DFT results

alpha-quartz SiO2 (space group P3121)
functional: PBEsol
relative energy (rutile phase = 0): -59.09 meV atom⁻¹